DFT results

Ga4Se3S (#186) (uniaxial [1-100] strain of +1.2%) was studied in r2SCAN, where its direction-averaged hole mass mh (harmonic mean) equals 0.353 m_e.

C4H6N6O3 (#15) (under 3 GPa) was studied in r2SCAN+D3(BJ) (remark: doubtful), where its direction-averaged hole mass mh (harmonic mean) equals 3.289 m_e.

Within PBEsol, SnZnTeO6 (#149) is found to have a direction-averaged hole mass mh (harmonic mean) of 3.343 m_e, a G_VRH of 47.60 GPa, an aggregate Young's modulus Y (VRH) of 127.4 GPa, a second-order elastic constant C11 of 271.4 GPa and a second-order elastic constant C12 of 141.8 GPa.

Cs2TeI4 (#139) was studied in r2SCAN, where its direction-averaged hole mass mh (harmonic mean) equals 4.454 m_e.